Simulation summary

[r2SCAN with HSE06 band edges] monoclinic Mg₂S₃Zn (space group Cc), Fe_Mg center, on the 4a site, fractional coordinates 0, 0.08, 0: charge-state transition level (+/0) referenced to the VBM = 1.58 eV, charge-state transition level (+/0) under the CBM = 2.52 eV, charge-state transition level (0/-) referenced to the VBM = 3.63 eV, charge-state transition level (0/-) under the CBM = 0.46 eV